## MnFeP<sub>4</sub>O<sub>12</sub> (manganese iron cyclotetraphosphate) (C2/c)
r2SCAN+U results
vibrational entropy at 50 K: 23 J/(mol K)
vibrational entropy at 100 K: 77 J/(mol K)
vibrational entropy at 200 K: 194 J/(mol K)
vibrational entropy at 298 K: 297 J/(mol K)
vibrational entropy at 600 K: 533 J/(mol K)
vibrational entropy at 1000 K: 738 J/(mol K)

## Fe<sub>3</sub>Ni<sub>3</sub>C<sub>2</sub> (P321), periodic 1/1 multilayer
PBEsol+DMFT results
electronic heat capacity coefficient: 57.296 mJ/(mol K²)

## VCu<sub>2</sub>Ge (I4/mmm), [110] axis strained uniaxially by -2%
PBEsol+DMFT results
electronic heat capacity coefficient: 15.272 mJ/(mol K²)

## Ni<sub>2</sub>IrZn<sub>8</sub> (C2/m)
DFT (r2SCAN) results
energy above the hull (EAH): 32 meV atom⁻¹
cohesive energy of the solid: 2.77 eV/atom
total DOS at the Fermi energy: 0.27 per eV per atom
bare linear specific-heat coefficient γ<sub>b</sub>: 7.0 mJ/(mol K²)
ρ<sub>calc</sub>: 9.70 g/cm3
formation energy per atom including spin-orbit coupling: -0.200 eV/atom

## SrSiO3 (Pm-3m)
DFT (r2SCAN) results
vibrational entropy at 50 K: 1.5 J/(mol K)
vibrational entropy at 100 K: 12.0 J/(mol K)
vibrational entropy at 200 K: 44.0 J/(mol K)
vibrational entropy at 298 K: 75.5 J/(mol K)
vibrational entropy at 600 K: 148.0 J/(mol K)
vibrational entropy at 1000 K: 208.5 J/(mol K)
experiment: SrSiO3 (hexagonal): standard entropy = 97 J/(mol K)

## a-Si<sub>0.78</sub>B<sub>0.22</sub>O<sub>1.35</sub>N<sub>0.36</sub>
r2SCAN+rVV10 results
remark: a learned potential made the glass; the cells have voids
vibrational entropy at 300 K: 1.53 k_B per atom
phonon zero-point energy: 111 meV atom⁻¹

## AgNi<sub>4</sub>Sn (F-43m)
PBEsol+DMFT results
electronic heat capacity coefficient: 26.694 mJ/(mol K²)

## CrNiP (P-62m)
DFT (r2SCAN) results
energy above the hull (EAH): 19 meV atom⁻¹
cohesive energy of the solid: 4.43 eV/atom
total DOS at the Fermi energy: 0.24 per eV per atom
bare linear specific-heat coefficient γ<sub>b</sub>: 1.71 mJ/(mol K²)
ρ<sub>calc</sub>: 6.57 g/cm3

## BiRh2Te3 (P-3m1)
r2SCAN+rVV10 results
energy above the hull (EAH): 61 meV atom⁻¹
cohesive energy of the solid: 4.01 eV/atom
total DOS at the Fermi energy: 0.19 per eV per atom
bare linear specific-heat coefficient γ<sub>b</sub>: 2.70 mJ/(mol K²)
ρ<sub>calc</sub>: 9.02 g/cm3
formation energy per atom including spin-orbit coupling: -0.382 eV/atom

## BaSr<sub>2</sub>CaZn (P4/mmm)
DFT (r2SCAN) results
energy above the hull (EAH): 69 meV atom⁻¹
cohesive energy of the solid: 1.88 eV/atom
total DOS at the Fermi energy: 0.69 per eV per atom
bare linear specific-heat coefficient γ<sub>b</sub>: 8.10 mJ/(mol K²)
ρ<sub>calc</sub>: 2.87 g/cm3

## Ti4Ir2Co4NiPtAl4 (I-42m), -2% uniaxial strain along [001]
PBEsol+DMFT results
electronic heat capacity coefficient: 60.78 mJ/(mol K²)

## FeC<sub>2</sub>O<sub>4</sub>·2H<sub>2</sub>O (C2/c)
r2SCAN+U+rVV10 results
constant-volume heat capacity at 50 K: 27 J/(mol K)
constant-volume heat capacity at 100 K: 73 J/(mol K)
constant-volume heat capacity at 200 K: 130 J/(mol K)
constant-volume heat capacity at 298 K: 169 J/(mol K)
constant-volume heat capacity at 600 K: 233 J/(mol K)
constant-volume heat capacity at 1000 K: 270 J/(mol K)

## Y3MnInS7 (P63)
DFT (r2SCAN) results
constant-volume heat capacity at 50 K: 76 J/(mol K)
constant-volume heat capacity at 100 K: 170 J/(mol K)
constant-volume heat capacity at 200 K: 251 J/(mol K)
constant-volume heat capacity at 298 K: 276 J/(mol K)
constant-volume heat capacity at 600 K: 293 J/(mol K)
constant-volume heat capacity at 1000 K: 298 J/(mol K)

## K<sub>2</sub>(OH)Br (P2<sub>1</sub>/m)
DFT (r2SCAN) results
constant-volume heat capacity at 50 K: 44.0 J/(mol K)
constant-volume heat capacity at 100 K: 75.0 J/(mol K)
constant-volume heat capacity at 200 K: 96.5 J/(mol K)
constant-volume heat capacity at 298 K: 105.0 J/(mol K)
constant-volume heat capacity at 600 K: 113.0 J/(mol K)
constant-volume heat capacity at 1000 K: 116.0 J/(mol K)

## zinc blende titanium mononitride (TiN)
DFT (r2SCAN) results
isotropically averaged linear thermal expansion coefficient (TEC) at 300 K: 3.624 ppm/K
thermodynamic Grüneisen parameter γ<sub>th</sub> at 300 K: 0.907
Cp (300 K): 37.46 J/(mol K)
S_298.15: 32.76 J/(mol K)
experiment: TiN (Fm-3m): linear thermal expansion coefficient = 9.4 10⁻⁶/K (mean coefficient), heat capacity = 8.86 cal/(mol K) (298.15 K, low-temperature calorimetry), standard entropy = 30.29 J/(mol K) (298 K)

## BTaO<sub>4</sub> (I4<sub>1</sub>/amd)
PET-OMAD-S (machine-learned potential) results
lowest q = 0 optical phonon frequency ν<sub>opt</sub> (minus sign if imaginary): 153.8 cm-1
isotropically averaged linear thermal expansion coefficient (TEC) at 300 K: 3.062 ppm/K
CTE perpendicular to c at 300 K: 3.292 ppm/K
CTE ∥ c at 300 K: 2.603 ppm/K
thermodynamic Grüneisen parameter γ<sub>th</sub> at 300 K: 0.894
Cp (300 K): 91.02 J/(mol K)